formula & space group & case & method & remark & result \\
\hline
AlGaCuTa & #47 & - & HSE & - & bulk elastic modulus 153 GPa \\
FeY$_{6}$Te$_{2}$ & #189 & - & r2SCAN+rVV10 & metallic, and in good metals electrons carry most of the heat & Pugh's ratio B/G 1.91; longitudinal speed of sound 4.15 km s⁻¹; speed of sound (transverse waves) 2.31 km s⁻¹; average speed of sound 2.57 km s⁻¹; θ$_{D}$ 255 K; minimum lattice thermal conductivity 0.54 W m⁻¹ K⁻¹ \\
C$_{16}$H$_{16}$N$_{2}$O$_{4}$S & #4 & - & r2SCAN+rVV10 & - & E$_{hull}$ 293 meV atom⁻¹; cohesive energy 4.88 eV per atom; ρ$_{calc}$ 1.52 g/cm3 \\
O$_{2}$IF & #9 & - & HSE06+D3 & - & ρ$_{calc}$ 4.560 g/cm3; mean distance to the closest neighbouring atom 1.809 Å; unit-cell parameter b 5.844 Å; c-axis length 5.570 Å; interaxial angle β in the conventional cell 105.3 deg; average I-site bond length (2 nearest neighbors) 1.776 Å \\
CrYCl$_{6}$ & #5 & - & r2SCAN+U+rVV10 & - & m$_{e}$* (6° from [101]) 1.9 m_e; electron effective mass along the b axis 7.2 m_e; m$_{e}$* (4° from [10−1]) 33 m_e \\
PtSe & #131 & - & Boltzmann equation in r2SCAN & - & wave-like tunneling fraction of the lattice thermal conductivity at 300 K from the Boltzmann transport equation with r2SCAN 0.20 %; lattice thermal conductivity anisotropy ratio κ$_{max}$/κ$_{min}$ at 300 K (BTE, r2SCAN) 1.15; κ$_{lat}$ along the lowest-conductivity axis (T = 300 K, BTE, r²SCAN) 34.49 W m⁻¹ K⁻¹; average phonon broadening relative to mode frequency at 300 K from the BTE with the r2SCAN functional 0.34 %; directionally averaged lattice contribution to the thermal conductivity at 300 K (DFT, r2SCAN) 37.91 W m⁻¹ K⁻¹ \\
Zr$_{2}$Ga on top of Si(111) & - & - & r²SCAN & - & areal energy density of the interface -0.11 J m-2 \\
GaInTeO$_{6}$ & #163 & at T = 600 K & r²SCAN & - & phonon frequency below which 50% of the heat is carried for a grain size of 100 nm 92 cm^-1; phonon frequency below which 90% of the heat is carried for a grain size of 100 nm 242 cm^-1 \\